r2SCAN run on L21 InAu2Y finished: phonon entropy Sph(50 K) = 48.4 J/(mol K), phonon entropy Sph(100 K) = 100.0 J/(mol K), phonon entropy Sph(200 K) = 163.6 J/(mol K), phonon entropy Sph(298 K) = 202.4 J/(mol K), phonon entropy Sph(600 K) = 271.2 J/(mol K), phonon entropy Sph(1000 K) = 322.0 J/(mol K)
r2SCAN+rVV10 run on Nb3Te2 (I4/mmm) finished: phonon entropy Sph(50 K) = 18.0 J/(mol K), phonon entropy Sph(100 K) = 61.5 J/(mol K), phonon entropy Sph(200 K) = 131.5 J/(mol K), phonon entropy Sph(298 K) = 178.0 J/(mol K), phonon entropy Sph(600 K) = 263.0 J/(mol K), phonon entropy Sph(1000 K) = 326.0 J/(mol K)
r2SCAN+U run on MoTaFeO6 (P42nm) finished: phonon entropy Sph(50 K) = 11.7 J/(mol K), phonon entropy Sph(100 K) = 42.3 J/(mol K), phonon entropy Sph(200 K) = 112.5 J/(mol K), phonon entropy Sph(298 K) = 174.6 J/(mol K), phonon entropy Sph(600 K) = 308.7 J/(mol K), phonon entropy Sph(1000 K) = 417.6 J/(mol K)
r2SCAN run on ErLaO3 (Pnma) finished: phonon entropy Sph(50 K) = 12.5 J/(mol K), phonon entropy Sph(100 K) = 39.0 J/(mol K), phonon entropy Sph(200 K) = 89.0 J/(mol K), phonon entropy Sph(298 K) = 128.0 J/(mol K), phonon entropy Sph(600 K) = 207.0 J/(mol K), phonon entropy Sph(1000 K) = 269.0 J/(mol K)
r2SCAN+rVV10 run on SnBaTe2 (P21/c) finished: phonon entropy Sph(50 K) = 46.8 J/(mol K), phonon entropy Sph(100 K) = 98.8 J/(mol K), phonon entropy Sph(200 K) = 162.8 J/(mol K), phonon entropy Sph(298 K) = 201.6 J/(mol K), phonon entropy Sph(600 K) = 270.4 J/(mol K), phonon entropy Sph(1000 K) = 321.6 J/(mol K)
r2SCAN run on Ru3Ta (I4/mmm) finished: phonon entropy Sph(50 K) = 11.2 J/(mol K), phonon entropy Sph(100 K) = 45.2 J/(mol K), phonon entropy Sph(200 K) = 100.8 J/(mol K), phonon entropy Sph(298 K) = 138.0 J/(mol K), phonon entropy Sph(600 K) = 206.0 J/(mol K), phonon entropy Sph(1000 K) = 256.8 J/(mol K)
r2SCAN run on HfCuTlSe3 (Cmcm) finished: phonon entropy Sph(50 K) = 54.0 J/(mol K), phonon entropy Sph(100 K) = 119.4 J/(mol K), phonon entropy Sph(200 K) = 209.4 J/(mol K), phonon entropy Sph(298 K) = 265.8 J/(mol K), phonon entropy Sph(600 K) = 369.0 J/(mol K), phonon entropy Sph(1000 K) = 444.6 J/(mol K)
r2SCAN+U run on MoCa2O4 (Pbca) finished: phonon entropy Sph(50 K) = 6.3 J/(mol K), phonon entropy Sph(100 K) = 29.4 J/(mol K), phonon entropy Sph(200 K) = 88.2 J/(mol K), phonon entropy Sph(298 K) = 138.6 J/(mol K), phonon entropy Sph(600 K) = 246.4 J/(mol K), phonon entropy Sph(1000 K) = 332.5 J/(mol K)
r2SCAN+rVV10 run on CdAg2I4 (I-42m) finished: phonon entropy Sph(50 K) = 107.1 J/(mol K), phonon entropy Sph(100 K) = 200.9 J/(mol K), phonon entropy Sph(200 K) = 312.9 J/(mol K), phonon entropy Sph(298 K) = 380.8 J/(mol K), phonon entropy Sph(600 K) = 501.9 J/(mol K), phonon entropy Sph(1000 K) = 590.8 J/(mol K)
r2SCAN+rVV10 run on MgSeO3·6H2O (R3) finished: phonon entropy Sph(50 K) = 30 J/(mol K), phonon entropy Sph(100 K) = 87 J/(mol K), phonon entropy Sph(200 K) = 198 J/(mol K), phonon entropy Sph(298 K) = 294 J/(mol K), phonon entropy Sph(600 K) = 529 J/(mol K), phonon entropy Sph(1000 K) = 745 J/(mol K) [experiment: standard entropy 328.46 J/(mol K) for MgSeO3(H2O)6 (298.15 K, derived from Gibbs energy and enthalpy)]
r2SCAN run on Dy3WO9B (P63) finished: phonon entropy Sph(50 K) = 21 J/(mol K), phonon entropy Sph(100 K) = 74 J/(mol K), phonon entropy Sph(200 K) = 182 J/(mol K), phonon entropy Sph(298 K) = 272 J/(mol K), phonon entropy Sph(600 K) = 472 J/(mol K), phonon entropy Sph(1000 K) = 638 J/(mol K)
r2SCAN+rVV10 run on RhLaTe (F-43m) finished: phonon entropy Sph(50 K) = 21.3 J/(mol K), phonon entropy Sph(100 K) = 56.1 J/(mol K), phonon entropy Sph(200 K) = 102.6 J/(mol K), phonon entropy Sph(298 K) = 131.4 J/(mol K), phonon entropy Sph(600 K) = 183.0 J/(mol K), phonon entropy Sph(1000 K) = 221.1 J/(mol K)
r2SCAN run on AgPd2Ca2 (Immm) finished: phonon entropy Sph(50 K) = 29.5 J/(mol K), phonon entropy Sph(100 K) = 81.5 J/(mol K), phonon entropy Sph(200 K) = 155.5 J/(mol K), phonon entropy Sph(298 K) = 202.5 J/(mol K), phonon entropy Sph(600 K) = 288.5 J/(mol K), phonon entropy Sph(1000 K) = 351.5 J/(mol K)
r2SCAN run on Mg4P6N12S (I-43m) finished: phonon entropy Sph(50 K) = 7 J/(mol K), phonon entropy Sph(100 K) = 41 J/(mol K), phonon entropy Sph(200 K) = 154 J/(mol K), phonon entropy Sph(298 K) = 267 J/(mol K), phonon entropy Sph(600 K) = 554 J/(mol K), phonon entropy Sph(1000 K) = 814 J/(mol K)
r2SCAN run on MoCaSr2O6 (P21/c) finished: phonon entropy Sph(50 K) = 17 J/(mol K), phonon entropy Sph(100 K) = 62 J/(mol K), phonon entropy Sph(200 K) = 153 J/(mol K), phonon entropy Sph(298 K) = 226 J/(mol K), phonon entropy Sph(600 K) = 381 J/(mol K), phonon entropy Sph(1000 K) = 503 J/(mol K)
r2SCAN run on orthorhombic CaHfO3 (Pnma) finished: phonon entropy Sph(50 K) = 6.0 J/(mol K), phonon entropy Sph(100 K) = 26.0 J/(mol K), phonon entropy Sph(200 K) = 69.5 J/(mol K), phonon entropy Sph(298 K) = 106.0 J/(mol K), phonon entropy Sph(600 K) = 182.5 J/(mol K), phonon entropy Sph(1000 K) = 244.0 J/(mol K) [experiment: standard entropy 100.5 J/(mol K) (298 K)]